Simulation summary

When Br$_2$ClIPb$_2$ [Pmn2$_1$] is calculated with r2SCAN+rVV10, the magnetic moment per formula unit is 0.00 μB. We ran hybrid DFT (HSE06) on Rh6Ni5 [P-1] (remark: doubtful) and found that its magnetic moment per formula unit is 9.81 μB. We ran DFT (r2SCAN) on EuGeLi$_2$S$_4$ [I-42m] and found that its magnetic moment per formula unit is 0.00 μB. We ran DFT (r2SCAN) on BaCu2CoSe4 [Ama2] and found that its magnetic moment per formula unit is 1.87 μB. When Ag$_2$BiCl$_2$F$_3$ [P-1] is calculated with hybrid DFT (HSE06), the magnetic moment per formula unit is 0.00 μB. When Cu2NiWO6 [R3] is calculated with DFT-PBEsol (remark: another spin order may be lower), the magnetic moment per formula unit is 4.00 μB. We ran DFT-PBE on thallous tetrafluoroborate [I4$_1$/amd] and found that its magnetic moment per formula unit is 0.00 μB. We ran DFT (r2SCAN) on Hf2NbN3 [P-6m2] and found that its magnetic moment per formula unit is 0.00 μB.